At the r2SCAN meta-GGA level, LaTc3Si2 (space group P6/mmm) shows a cell volume V of 103.9 Å³ and a number of atoms in the cell of 6. According to DFT (PBEsol), LiHg2TlSe4 (space group I-42m) has a cell volume V of 444.8 Å³, a number of atoms in the cell of 16 and a volume per atom of 27.80 Å³.